Computed values

[PBEsol+DMFT] Al2Au2Co (space group No. 139), keeping the CoCu2Al2 lattice: largest lasting moment of a d shell in the paramagnet = 0.844 μB, largest instantaneous moment of a d shell = 1.529 μB, mass enhancement of the quasiparticles = 2.140